First-principles data

Q: What does HSE06 give for a S substitutional on P in NaP (P2$_{1}$2$_{1}$2$_{1}$) (site 4a at 0.15 0.18 0.12)?
A: The (0/+) CTL above the VBM is 0.76 eV, the donor ionization energy (0/+) is 0.80 eV, the acceptor ionization energy (-/0) is 0.96 eV and the (-/0) CTL below the CBM is 0.59 eV.

Task: estimate the HSE06 result for F vacancy in SnPO3F (P21/c).
Answer: (-/+) CTL above the VBM 2.68 eV and (-/+) CTL below the CBM 1.77 eV

Task: estimate the HSE06 result for a vacant Si site in pseudowollastonite-type YSiO$_{2}$N (C2/c) (site 8f at 0.22 0.46 0.12) (remark: By its imaginary polar vibration the perfect crystal would distort at 0 K, and these numbers are for the undistorted form).
Answer: (+/2+) CTL above the VBM 2.11 eV, (+/2+) CTL below the CBM 3.66 eV, (2-/-) CTL above the VBM 2.87 eV, (2-/-) CTL below the CBM 2.90 eV, (4-/2-) CTL above the VBM 3.31 eV and (4-/2-) CTL below the CBM 2.46 eV

Task: estimate the DD-RSH-CAM result for a Cl substitutional on O in BaGa$_{4}$O$_{7}$ (Pmn2$_{1}$) (site 4b at 0.13 0.72 0.86).
Answer: (-/+) CTL above the VBM 6.10 eV and (-/+) CTL below the CBM 0.39 eV

Task: estimate the r2SCAN+rVV10 with HSE06 band edges result for H in an interstitial position in SrZn$_{2}$Sb$_{2}$ (P$\bar{3}$m1).
Answer: acceptor ionization energy (-/0) 0.01 eV and (-/0) CTL below the CBM 0.36 eV

Q: What does r2SCAN with HSE06 band edges give for interstitial O in LaSb3O9 (Cmcm)?
A: The (+/2+) CTL above the VBM is 0.71 eV, the (+/2+) CTL below the CBM is 2.80 eV, the (0/+) CTL above the VBM is 1.74 eV, the donor ionization energy (0/+) is 1.77 eV, the (2-/0) CTL above the VBM is 2.48 eV and the (2-/0) CTL below the CBM is 1.03 eV.

Task: estimate the r2SCAN with HSE06 band edges result for a F substitutional on O in 1:2 ordered perovskite Ba$_{3}$MgNb$_{2}$O$_{9}$ (site 6i at 0.17 0.83 0.67) (remark: further charges may be stable).
Answer: (0/+) CTL above the VBM 3.81 eV

Q: What does r2SCAN with HSE06 band edges give for a Si substitutional on Zn in ZnInGaO$_{4}$ (R3m) (remark: further charges may be stable)?
A: The (+/2+) CTL above the VBM is 2.90 eV, the (+/2+) CTL below the CBM is 0.11 eV and the donor ionization energy (0/+) is 0.03 eV.

Q: What does r2SCAN with HSE06 band edges give for a F substitutional on O in ZnAlON (Pmc2$_{1}$)?
A: The (0/+) CTL above the VBM is 3.40 eV and the donor ionization energy (0/+) is 0.05 eV.

Task: estimate the DD-RSH-CAM result for a vacant Ho site in Ho$_{2}$Si$_{4}$CN$_{6}$ (P2$_{1}$/c) (site 4e at 0.17 0.07 0.91) (remark: further charges may be stable; 4f levels left out).
Answer: (2-/2+) CTL above the VBM 1.04 eV, (2-/2+) CTL below the CBM 3.97 eV, (3-/2-) CTL above the VBM 2.02 eV and (3-/2-) CTL below the CBM 2.99 eV

Task: estimate the r2SCAN with HSE06 band edges result for a Li substitutional on Cd in Cu$_{2}$CdGeSe$_{3}$S (Cm).
Answer: acceptor ionization energy (-/0) 0.04 eV and (-/0) CTL below the CBM 0.98 eV

Task: estimate the HSE06 result for a Si substitutional on P in Zn$_{7}$P$_{10}$ (Fdd2) (site 16b at 0.05 0.37 0.6) (remark: further charges may be stable).
Answer: (-/+) CTL above the VBM 0.49 eV and (-/+) CTL below the CBM 1.63 eV